Calculated properties

- MgSiO3 post-perovskite (Cmcm): r2SCAN meta-GGA cell volume V 162.4 Å³, number of formula units Z 4, volume per atom 8.120 Å³
- antiperovskite Fe3PdN: r2SCAN meta-GGA cell volume 57.18 Å³, number of formula units Z 1
- PdNiGe2 (Pmn2_1): DFT (PBEsol) volume of the unit cell 116.2 Å³, number of formula units Z 2
- CaHfF6 (P-31c): r2SCAN meta-GGA volume of the conventional unit cell 258.6 Å³, number of atoms in the cell 16
- Mn3Ni (Pm-3m): PET-OMat-S (machine-learned potential) (remark: not the ground state) volume of the conventional unit cell (Z = 1) 45.16 Å³
- zirconium silicon selenide (P4/nmm): r²SCAN+rVV10 volume of the unit cell 111.3 Å³, number of atoms in the cell 6
- Sn3ZnS2Se2 (I4/mmm): PET-MAD-S 1.6 (machine-learned potential) volume of the unit cell 384.2 Å³, number of formula units Z 2, volume per atom 24.01 Å³
- hexagonal Laves phase WBe2: r2SCAN meta-GGA unit cell volume 124.7 Å³, number of atoms in the cell 12, volume per atom 10.39 Å³
- NaC2O3N2H3 (P21/m): r2SCAN meta-GGA volume of the unit cell 219.3 Å³, number of formula units Z 2, volume per atom 9.970 Å³
- iron pyrite (FeS2): PET-OMat-S (machine-learned potential) conventional cell volume (Z = 4) 156.4 Å³
- LiZnF3 (Cmcm): DFT (PBE) unit cell volume 215.6 Å³, number of formula units Z 4
- SrCaPI (P4/mmm): WC unit cell volume (Z = 1) 120.8 Å³, volume per atom 30.19 Å³
- ZnAt2 (P4_2/nmc): rVV10 volume of the conventional unit cell 237.5 Å³, number of formula units Z 2
- Zr5Si3P (P6_3/mcm): r2SCAN meta-GGA cell volume (Z = 2) 329.2 Å³
- sodium germanate (Cmc2_1): HSE06 hybrid DFT unit-cell volume (Z = 4) 334.3 Å³, volume per atom 13.93 Å³
- CsKRhF6 (P3m1): SevenNet-0 (machine-learned potential) (remark: doubtful: it relaxed to a cell whose proportions differ from the given one's by over 8%) unit cell volume 170.6 Å³, number of atoms in the cell 9, volume per atom 18.96 Å³
- Li2MnSiSe4 (I-4): r2SCAN meta-GGA unit cell volume 375.3 Å³, number of formula units Z 2
- Pt5GeP (P4/mmm): r2SCAN meta-GGA unit cell volume (Z = 1) 107.2 Å³
- Y3ScIn4Al4N12 (P3m1): PET-MAD-S 1.6 (machine-learned potential) unit cell volume (Z = 1) 276.3 Å³
- perovskite YRuO3: TM conventional cell volume 229.0 Å³, number of atoms in the cell 20, volume per atom 11.45 Å³
- LaAcBe2O5 (Cc): r2SCAN meta-GGA volume of the unit cell (36 atoms) 427.3 Å³
- CaPdAuZn (R3m): HSE06 hybrid DFT conventional cell volume (hexagonal axes, Z = 3) 251.1 Å³
- CaLaTl2 (Fm-3m): r2SCAN meta-GGA cell volume (Z = 4) 483.0 Å³
- titanium disulfide (Fm-3m): DFT (PBEsol) cell volume 206.8 Å³, number of formula units Z 4
- InGa2N3 (Cmc21): r²SCAN+rVV10 volume of the unit cell 300.5 Å³, number of atoms in the cell 24
- Er2HfS5 (Pnma): r2SCAN meta-GGA conventional cell volume 634.6 Å³, number of atoms in the cell 32
- YIn2AlN4 (I-4m2): PET-OMAD-S (machine-learned potential) cell volume 194.2 Å³, number of formula units Z 2
- CaZn3V2O8 (R-3m): SOGGA cell volume (hexagonal axes) 465.2 Å³, number of atoms in the cell 42
- PdCu2In2 (R-3m): PET-OMat-S (machine-learned potential) cell volume V (hexagonal axes, 15 atoms) 250.3 Å³
- Ag32Sn7WSe32 (Cm): r²SCAN+rVV10 cell volume (Z = 2) 3480 Å³
- LaCu2In (Fm-3m): r²SCAN+rVV10 volume of the conventional unit cell (Z = 4) 316.5 Å³
- indium monoselenide (I4/mcm): DFT (PBE) cell volume (Z = 8) 464.8 Å³, volume per atom 29.05 Å³